Computed values

V2InC (P63/mmc) / r2SCAN / E above hull: 0.0 meV/atom / atomisation energy per atom: 5.28 eV per atom / DOS at the Fermi level: 0.60 per eV per atom / Sommerfeld constant without mass enhancement: 5.64 mJ/(mol K²) / density: 7.17 g cm⁻³
Li2NiPdH6 (Fm-3m) / r2SCAN / E above hull: 7 meV/atom / atomisation energy per atom: 2.89 eV per atom / DOS at the Fermi level: 0.12 per eV per atom / Sommerfeld constant without mass enhancement: 2.8 mJ/(mol K²) / density: 4.08 g cm⁻³
thorium monotelluride (ThTe) (Pm-3m) / r2SCAN+rVV10 / E above hull: 0.0 meV/atom / atomisation energy per atom: 5.71 eV per atom / DOS at the Fermi level: 0.42 per eV per atom / Sommerfeld constant without mass enhancement: 2.00 mJ/(mol K²) / density: 10.5 g cm⁻³ / formation energy per atom including spin-orbit coupling: -1.268 eV per atom [measured: density 10.63 g/cm³ (CsCl type, X-ray density)]
La2YSn2 (P4/mbm) / r2SCAN / E above hull: 25 meV/atom / atomisation energy per atom: 4.56 eV per atom / DOS at the Fermi level: 0.59 per eV per atom / Sommerfeld constant without mass enhancement: 6.90 mJ/(mol K²) / density: 6.25 g cm⁻³ / formation energy per atom including spin-orbit coupling: -0.868 eV per atom
Sc2C (Cmcm) / r2SCAN / E above hull: 90 meV/atom / atomisation energy per atom: 5.71 eV per atom / DOS at the Fermi level: 0.50 per eV per atom / Sommerfeld constant without mass enhancement: 3.57 mJ/(mol K²) / density: 3.10 g cm⁻³
RhCu3Ga3 (P63/m) / r2SCAN / E above hull: 67 meV/atom / atomisation energy per atom: 3.91 eV per atom / DOS at the Fermi level: 0.36 per eV per atom / Sommerfeld constant without mass enhancement: 5.95 mJ/(mol K²) / density: 9.10 g cm⁻³
BaIr2Al9 (P6/mmm) / r2SCAN / E above hull: 0.0 meV/atom / atomisation energy per atom: 4.68 eV per atom / DOS at the Fermi level: 0.13 per eV per atom / Sommerfeld constant without mass enhancement: 3.5 mJ/(mol K²) / density: 5.45 g cm⁻³ / formation energy per atom including spin-orbit coupling: -0.620 eV per atom
YMg2Ru (Cmcm) / r2SCAN / E above hull: 47 meV/atom / atomisation energy per atom: 3.61 eV per atom / DOS at the Fermi level: 0.59 per eV per atom / Sommerfeld constant without mass enhancement: 5.60 mJ/(mol K²) / density: 4.64 g cm⁻³
Sr2Rh2As2N (C2/m) / r2SCAN / E above hull: 81 meV/atom / atomisation energy per atom: 4.38 eV per atom / DOS at the Fermi level: 0.71 per eV per atom / Sommerfeld constant without mass enhancement: 11.62 mJ/(mol K²) / density: 6.49 g cm⁻³
CaLa2CoSn (P4/mmm) / r2SCAN / E above hull: 128 meV/atom / atomisation energy per atom: 3.95 eV per atom / DOS at the Fermi level: 0.51 per eV per atom / Sommerfeld constant without mass enhancement: 6.00 mJ/(mol K²) / density: 5.73 g cm⁻³ / formation energy per atom including spin-orbit coupling: -0.361 eV per atom
ScAl2 (P63/mmc) / r2SCAN / E above hull: 0.0 meV/atom / atomisation energy per atom: 4.27 eV per atom / DOS at the Fermi level: 0.51 per eV per atom / Sommerfeld constant without mass enhancement: 3.57 mJ/(mol K²) / density: 3.05 g cm⁻³ [measured: ScAl2 (Fd-3m): density 3.017 g/cm³ (X-ray density)]
Cu8Zn2Ge (C2/m) / r2SCAN / E above hull: 16 meV/atom / atomisation energy per atom: 3.49 eV per atom / DOS at the Fermi level: 0.26 per eV per atom / Sommerfeld constant without mass enhancement: 6.8 mJ/(mol K²) / density: 8.87 g cm⁻³